Calculated properties

crystal & symmetry & method & mean linear thermal expansion coefficient at 300 K [10⁻⁶/K] & mean Grüneisen parameter at 300 K & heat capacity at constant pressure at 300 K [J/(mol K)] & entropy at 298.15 K [J/(mol K)] & measured \\
\hline
rocksalt indium nitride (InN) & Fm-3m & PET-OMAD-S (machine-learned potential) & 12.74 & 2.338 & 43.72 & 48.30 & InN (P63mc): standard entropy = 10.4 cal/(mol K) (298.15 K); InN (wurtzite, P63mc): linear thermal expansion coefficient = 3.8 10⁻⁶/K (298 K), heat capacity = 41.8 J/(mol K) (300 K) \\
magnesium peroxide (MgO2) & Pa-3 & PET-OMAD-S (machine-learned potential) & 8.712 & 1.089 & 54.72 & 43.35 & - \\
GaN4Ti3 & Pm-3m & DFT (PBEsol) & 8.211 & 1.933 & 157.36 & 140.32 & - \\
O3Pt4S & I-42m & r2SCAN meta-GGA & 4.655 & 1.055 & 160.64 & 190.72 & - \\
TiGeO4 & I-4m2 & r2SCAN meta-GGA & 3.137 & 0.717 & 105.84 & 88.62 & - \\
CaP2Ru2 & I4/mmm & PET-OMAD-S (machine-learned potential) & 9.976 & 1.280 & 111.30 & 123.45 & - \\
magnesium germanium nitride (MgGeN2) & R-3m & PET-OMAD-S (machine-learned potential) & 8.961 & 1.624 & 73.84 & 58.48 & - \\
B4As3P & P-43m & r2SCAN meta-GGA & 3.782 & 0.818 & 131.68 & 110.56 & - \\